DFT results

| Formula | Symmetry | Functional | Density-of-states mass of conduction electrons [m_0] | 300 K effective density of conduction-band states N$_{C}$ [cm⁻³] | Energy separation between the two lowest conduction bands [eV] | Effective mass of holes [m_0] | Hole DOS effective mass [m_0] | Effective DOS N$_{v}$ (T = 300 K) [cm⁻³] |
|---|---|---|---|---|---|---|---|---|
| CuSbOSe | Aem2 | DFT (r2SCAN) | 0.41 | 6.5e+18 | 0.28 | 1.1 | 1.9 | 6.7e+19 |